First-principles data

rev-vdW-DF2 predicts that NaH [P63/mmc] has a volume of the unit cell (Z = 2) of 65.84 Å³ and a volume per atom of 16.46 Å³. r2SCAN predicts that RbMnSb2 [I4/mmm] has a volume of the unit cell of 529.1 Å³ and a number of atoms in the cell of 16. r2SCAN+D3(BJ)-ATM predicts that MgHfZn4 [P6/mmm] has a volume of the unit cell of 97.72 Å³, a number of atoms in the cell of 6 and a volume per atom of 16.29 Å³. SevenNet-l3i5 (machine-learned potential) gives barium titanium oxide [Amm2] a volume of the unit cell of 135.7 Å³, a number of formula units Z of 2 and a volume per atom of 13.57 Å³. PBEsol gives perovskite potassium magnesium trifluoride [Pm-3m] a volume of the unit cell of 63.59 Å³ and a number of atoms in the cell of 5. PBE+D3(BJ) predicts that As2ScB3N6 [P3m1] has a volume of the unit cell (Z = 1) of 135.1 Å³. optB86b-vdW predicts that LaIr [P6_3/mmc] has a volume of the unit cell of 99.20 Å³ and a number of atoms in the cell of 4. MACE-MPA-0 (machine-learned potential) gives CdZnSe2 [P-4m2] a volume of the unit cell of 107.2 Å³ and a number of formula units Z of 1. PET-OMat-S (machine-learned potential) predicts that Nb2TaVC2 [Cm] has a volume of the unit cell (12 atoms) of 161.3 Å³ and a volume per atom of 13.44 Å³. PBEsol predicts that LuInO3 [R-3] has a volume of the unit cell (hexagonal axes, Z = 6) of 395.0 Å³ and a volume per atom of 13.17 Å³. PBEsol gives Ag2In4BiSbS4 [C222] a volume of the unit cell (Z = 2) of 663.4 Å³ and a volume per atom of 27.64 Å³. r2SCAN+SOC gives MgTa2C [R-3m] a volume of the unit cell (hexagonal axes, 12 atoms) of 188.2 Å³. PBEsol gives Na6PO5Br [F-43m] a volume of the unit cell (Z = 4) of 833.0 Å³. r2SCAN gives Hf3WCo2Ge3 [Amm2] a volume of the unit cell of 280.6 Å³ and a number of formula units Z of 2. HSE06 gives Al3GaAs2Sb2 [C2] a volume of the unit cell of 414.6 Å³ and a number of formula units Z of 2. r2SCAN predicts that CaY2Ni9 [R3m] has a volume of the unit cell (hexagonal axes, 36 atoms) of 507.2 Å³. r2SCAN+D4 gives RhSbTe [P2_13] a volume of the unit cell of 265.0 Å³ and a number of formula units Z of 4. PET-MAD-S 1.6 (machine-learned potential) predicts that AlB2-type tantalum diboride has a volume of the unit cell of 27.36 Å³, a number of atoms in the cell of 3 and a volume per atom of 9.121 Å³. r2SCAN gives Rh3ZnAl2 [P4/mmm] a volume of the unit cell of 79.20 Å³ and a number of formula units Z of 1. LDA predicts that Mn2Fe3Al4 [P-3m1] has a volume of the unit cell (9 atoms) of 102.4 Å³. MACE-MPA-0 (machine-learned potential) predicts that TiW3Co8 [P-4m2] has a volume of the unit cell of 145.2 Å³ and a number of atoms in the cell of 12. r2SCAN predicts that Li3MoO3F3 [R3] has a volume of the unit cell (hexagonal axes, 30 atoms) of 305.1 Å³ and a volume per atom of 10.17 Å³. HSE06 gives AgBiO2 [R-3m] a volume of the unit cell (hexagonal axes, Z = 3) of 220.9 Å³. r2SCAN predicts that GeSi3 [P-3m1] has a volume of the unit cell of 165.7 Å³, a number of formula units Z of 2 and a volume per atom of 20.72 Å³.